First-principles data

With DFT-r2SCAN, we obtain for WNiSi2 in Cm a cell volume V of 102.3 Å³ and a number of formula units Z of 2.
With r2SCAN+D3(BJ)-ATM, we obtain for α-PbO2-type GeO2 a cell volume of 109.0 Å³, a number of formula units Z of 4 and a volume per atom of 9.082 Å³.
Calculations on Fr3ScF6 in I4/m, no. 87 with PET-MAD-S 1.6+D3(BJ) (machine-learned potential) yield a cell volume (Z = 2) of 477.2 Å³.
Calculations on Al3B2As5 in Imm2, no. 44 with PET-MAD-S 1.6+D3(BJ) (machine-learned potential) yield a volume of the unit cell (20 atoms) of 373.6 Å³ and a volume per atom of 18.68 Å³.
With DFT-r2SCAN, we obtain for CsFeF6 in R-3m, no. 166 a unit cell volume (hexagonal axes) of 413.3 Å³ and a number of atoms in the cell of 24.
Calculations on TaSnSi8C10 in Pm, no. 6 with DFT-PBE yield a cell volume of 228.5 Å³ and a number of formula units Z of 1.
With DFT-PBEsol, we obtain for PdAg2 in C2/m a cell volume V (12 atoms) of 189.9 Å³.
With DFT-PBE, we obtain for MnP-type PdSi in Pnma a unit-cell volume of 120.4 Å³, a number of formula units Z of 4 and a volume per atom of 15.05 Å³.
With DFT-PBE, we obtain for SnGeTe4 in Cmc21, no. 36 a volume of the unit cell of 796.6 Å³ and a number of formula units Z of 4.
Calculations on SrPbTi2O6 in P4/mmm, no. 123 with DFT (LDA) yield a volume of the unit cell (Z = 1) of 116.3 Å³ and a volume per atom of 11.63 Å³.
Calculations on Ba2IrRhSb2F2 in P-4m2, no. 115 with DFT-r2SCAN yield a volume of the unit cell of 182.5 Å³ and a number of formula units Z of 1.
Calculations on In4AsN2P in Cm, no. 8 with DFT (LDA) yield a unit cell volume of 322.6 Å³, a number of formula units Z of 2 and a volume per atom of 20.16 Å³.
With r2SCAN+SOC, we obtain for rock-salt GaN in Fm-3m, no. 225 a unit cell volume of 75.33 Å³, a number of formula units Z of 4 and a volume per atom of 9.416 Å³.
Calculations on Hf3Ti3CuTe2 in P-62m, no. 189 with DFT-HSE06 yield a unit cell volume of 174.0 Å³ and a number of atoms in the cell of 9.
With r2SCAN+rVV10, we obtain for RaSr3Br8 in I4/mmm, no. 139 a unit cell volume of 837.4 Å³ and a number of formula units Z of 2.
Calculations on orthorhombic AgInS2 with DFT-r2SCAN yield a unit cell volume of 394.4 Å³ and a number of formula units Z of 4.
With HISS, we obtain for Cr3W6Mo2 in C2/m, no. 12 a cell volume (Z = 2) of 321.4 Å³.
With PET-OMAD-S (machine-learned potential), we obtain for AlGaV2O8 in P-1, no. 2 a unit cell volume of 227.8 Å³ and a number of atoms in the cell of 24.
With DFT-PBE, we obtain for Mg5S3SeTe in R3m a unit cell volume (hexagonal axes) of 793.5 Å³ and a number of formula units Z of 3.
With r2SCAN+D3(BJ), we obtain for HfRh2Cu in Fm-3m a unit cell volume (16 atoms) of 233.5 Å³ and a volume per atom of 14.59 Å³.
Calculations on MgYPd4 in F-43m, no. 216 with DFT-HSE06 yield a cell volume V of 427.1 Å³ and a number of formula units Z of 4.
With SevenNet-0 (machine-learned potential), we obtain for Mg3As2O8 in P21/c, no. 14 a unit-cell volume (26 atoms) of 361.1 Å³.
With DFT-r2SCAN, we obtain for Ag2CdGeTe3S in P1 a unit cell volume (8 atoms) of 237.6 Å³ and a volume per atom of 29.70 Å³.
With r2SCAN+rVV10, we obtain for BiAsSe in Pnma a conventional cell volume of 317.0 Å³, a number of formula units Z of 4 and a volume per atom of 26.42 Å³.